First-principles data

- Ag₂CaSnCl₆ (R3, #146): PBE0 elastic constant C33 35.83 GPa, elastic constant C44 7.90 GPa, Poisson's ratio (Voigt–Reuss–Hill average) 0.391, longitudinal wave velocity of the polycrystalline aggregate 3.301 km/s, vt (polycrystal) 1.397 km/s, Debye temperature from elastic wave velocities 156.4 K
- Cd₂Ge₂AsP₃ (C2, #5): HSE06 hybrid DFT calculated energy gap 1.35 eV
- TaRhPd (Cmcm, #63): r2SCAN meta-GGA shear modulus μ 60.4 GPa, modulus of elasticity in tension 167 GPa, transverse contraction ratio 0.38, D_calc 14 g/cm^3, bulk modulus B 240 GPa, universal anisotropy index (5G_V/GR + KV/KR − 6) 5.0
- A15 Ti3Ir (Pm-3n), +3.6% biaxial strain in the (001) plane: r2SCAN+D3(BJ)-ATM density of states N(E) averaged over approximately EF ± 0.2 eV 1.030 states/eV per atom, strain energy 8.450 meV atom⁻¹, mean in-plane stress σ∥ (positive = tensile) 3.561 GPa